First-principles data

Ga5P3As2 (R3m)
functional: r2SCAN+D4
cell volume V (hexagonal axes, 30 atoms): 628.9 Å³

Ga3NiYGe (I4mm)
functional: r²SCAN
volume of the unit cell: 415.9 Å³
number of formula units Z: 4

PdPt2Ni2Ru (P4/mmm)
functional: GGA-PBEsol
volume of the conventional unit cell (Z = 1): 79.05 Å³

Zr8Lu3SrN12 (P2/m)
functional: r²SCAN
unit cell volume: 304.6 Å³
number of formula units Z: 1

TaHfGa2N5 (Pca21)
functional: r²SCAN
unit cell volume (72 atoms): 879.1 Å³

Al2SbAs (P-4m2)
functional: r2SCAN+rVV10
cell volume V: 103.3 Å³
number of formula units Z: 1

Sn2CuAu (P-3m1)
functional: GGA-PBE
cell volume: 85.87 Å³
number of formula units Z: 1

InLaCa2O (P4/mmm)
functional: GGA-PBEsol
unit cell volume (Z = 1): 117.5 Å³